r2SCAN meta-GGA run on Cu4TeSe2S [I-4] finished: resistivity times mean free path along worst axis = 15.2 ×10⁻¹⁶ Ω m²
r2SCAN meta-GGA run on GeLaRh [#14] finished: resistivity times mean free path along worst axis = 27.9 ×10⁻¹⁶ Ω m²
r2SCAN meta-GGA run on Ag3CaMg2 [#123] finished: resistivity times mean free path along worst axis = 13.2 ×10⁻¹⁶ Ω m²
r2SCAN meta-GGA run on In2Pd2Sr [#12] finished: resistivity times mean free path along worst axis = 24.4 ×10⁻¹⁶ Ω m²
r2SCAN meta-GGA run on Cu4Sc3Y [#123] finished: resistivity times mean free path along worst axis = 11.7 ×10⁻¹⁶ Ω m²
r2SCAN meta-GGA run on In4RuY [#51] finished: resistivity times mean free path along worst axis = 31.7 ×10⁻¹⁶ Ω m²
r2SCAN meta-GGA run on Ga4MgSr2Zn3 [#115] finished: resistivity times mean free path along worst axis = 15.9 ×10⁻¹⁶ Ω m²
r2SCAN meta-GGA run on Ca3Ag2Al7 [R-3m] finished: resistivity times mean free path along worst axis = 26.5 ×10⁻¹⁶ Ω m²
r2SCAN meta-GGA run on CdHg2Ti [#123] finished: resistivity times mean free path along worst axis = 13.5 ×10⁻¹⁶ Ω m², spin polarisation of current = -68 %
r2SCAN meta-GGA run on Cr2RhTe4 [#43] finished: resistivity times mean free path along worst axis = 81.7 ×10⁻¹⁶ Ω m², spin polarisation of current = 90 %
r2SCAN meta-GGA run on Cr6TaV5 [#65] finished: resistivity times mean free path along worst axis = 9.66 ×10⁻¹⁶ Ω m², spin polarisation of current = -15 %
r2SCAN meta-GGA run on Y3Pt7Si4 [C2/m] finished: resistivity times mean free path along worst axis = 38.9 ×10⁻¹⁶ Ω m²
r2SCAN meta-GGA run on CuNi9Zr2 [#123] finished: resistivity times mean free path along worst axis = 41.4 ×10⁻¹⁶ Ω m², spin polarisation of current = 3 %
r2SCAN meta-GGA run on MnNb3Se6 [#182] finished: resistivity times mean free path along worst axis = 196 ×10⁻¹⁶ Ω m², spin polarisation of current = 38 %
r2SCAN meta-GGA run on LaNNiZn [#129] finished: resistivity times mean free path along worst axis = 59.4 ×10⁻¹⁶ Ω m²
r2SCAN+rVV10 run on La2P3Y [#139] finished: resistivity times mean free path along worst axis = 441 ×10⁻¹⁶ Ω m²
r2SCAN+rVV10 run on AgSe8Zr4 [#166] finished: resistivity times mean free path along worst axis = 186 ×10⁻¹⁶ Ω m²
r2SCAN meta-GGA run on Ag2LaSn [#194] finished: resistivity times mean free path along worst axis = 18.6 ×10⁻¹⁶ Ω m²
r2SCAN meta-GGA run on Ni5Pd [#59] finished: resistivity times mean free path along worst axis = 6.67 ×10⁻¹⁶ Ω m², spin polarisation of current = 31 %
r2SCAN meta-GGA run on Fe2Pt [#194] finished: resistivity times mean free path along worst axis = 15.1 ×10⁻¹⁶ Ω m², spin polarisation of current = 73 %
r2SCAN meta-GGA run on CoPY2 [#38] finished: resistivity times mean free path along worst axis = 36.6 ×10⁻¹⁶ Ω m²
r2SCAN meta-GGA run on B4Co6YZr [#47] finished: resistivity times mean free path along worst axis = 46.4 ×10⁻¹⁶ Ω m², spin polarisation of current = 19 %
r2SCAN meta-GGA run on Hf7B6CN2 [Cmmm] finished: resistivity times mean free path along worst axis = 65.2 ×10⁻¹⁶ Ω m²
r2SCAN meta-GGA run on LaSi3Ti [#194] finished: resistivity times mean free path along worst axis = 29.9 ×10⁻¹⁶ Ω m²
r2SCAN meta-GGA run on In8Mg4Pd3 [#115] finished: resistivity times mean free path along worst axis = 16.5 ×10⁻¹⁶ Ω m²
r2SCAN meta-GGA run on Ca3Pd7Si4 [#12] finished: resistivity times mean free path along worst axis = 30.6 ×10⁻¹⁶ Ω m²
r2SCAN meta-GGA run on Al6RhSr [#123] finished: resistivity times mean free path along worst axis = 25.2 ×10⁻¹⁶ Ω m²
r2SCAN meta-GGA run on CoDySi [#62] finished: resistivity times mean free path along worst axis = 25.7 ×10⁻¹⁶ Ω m²
r2SCAN meta-GGA run on S3Ti2 [#9] finished: resistivity times mean free path along worst axis = 162 ×10⁻¹⁶ Ω m²
r2SCAN meta-GGA run on Fr3KCd2F9 [P-3m1] finished: resistivity times mean free path along worst axis = 238 ×10⁻¹⁶ Ω m², spin polarisation of current = -100 %
r2SCAN meta-GGA run on Ir4Pt5Rh4 [#87] finished: resistivity times mean free path along worst axis = 7.25 ×10⁻¹⁶ Ω m²
r2SCAN meta-GGA run on Ag2Al3Sr2 [#12] finished: resistivity times mean free path along worst axis = 26.9 ×10⁻¹⁶ Ω m²